With DFT (r2SCAN), we obtain for Ga2 Pt2 Rh1 (P-3m1) a heat of formation of -0.6 eV/atom.
With r2SCAN+rVV10, we obtain for KHgF (P4/nmm) a heat of formation of -1.9 eV/atom.
With LAK, we obtain for Ru2 Ta1 (P6₄22) a heat of formation of -0.1 eV/atom.
With DFT (r2SCAN), we obtain for O16 Ra1 Ta6 (Amm2) a heat of formation of -3.1 eV/atom.
Calculations on Fe1 Zn1 (P4/mmm) with DFT (r2SCAN) yield a heat of formation of 0.0 eV/atom.
Calculations on Mg2 Pt2 Zn3 (C2/m) with DFT (r2SCAN) yield a heat of formation of -0.6 eV/atom.
With DFT (r2SCAN), we obtain for a random alloy of Sc0.733Ca0.267Si (Cmcm) a heat of formation of -0.7 eV/atom.
Calculations on Ga2 Pt3 Sr3 (Pnma) with DFT (r2SCAN) yield a heat of formation of -0.9 eV/atom.
With r2SCAN+rVV10, we obtain for Mg1 Pb7 S4 Se4 (Cm) (remark: doubtful: it includes the strain energy of another functional's geometry) a heat of formation of -0.8 eV/atom.
Calculations on In9 Sr11 Zn4 (Cmmm) with DFT (r2SCAN) yield a heat of formation of -0.4 eV/atom.
With SCAN, we obtain for Hf1 S3 Se1 Sn1 (Pm) (remark: doubtful: it includes the strain energy of another functional's geometry) a heat of formation of -1.0 eV/atom.
Calculations on InTi4N5 (R-3m) with DFT (r2SCAN) yield a heat of formation of -1.4 eV/atom.
Calculations on cooperite (PtS) with DFT (PBE) yield a heat of formation of -0.4 eV/atom. When it is measured, the formation enthalpy is -81.6 kJ/mol (cooperite).
Calculations on TaMn4Ru (F-43m) with DFT (PBEsol) yield a heat of formation of -0.2 eV/atom.
Calculations on Cs1 Ni1 O2 (C2/c) with DFT (r2SCAN) yield a heat of formation of -1.2 eV/atom.
With PET-OMat-S (machine-learned potential), we obtain for Ti3Pt4 (I4/mmm) a heat of formation of -0.8 eV/atom.